{"formula": "ZnSiAs2 (zinc silicon arsenide)", "sg": "No. 160", "xc": "DFT-r2SCAN", "remark": "may be too low, without LO-TO splitting", "upper limit of the phonon spectrum [cm^-1]": 440}
{"formula": "K4Ag3O6", "sg": "C2/m", "xc": "DFT-r2SCAN", "c-axis hole mass mh,c [m_0]": 1.3, "mh* along b [m_0]": 19}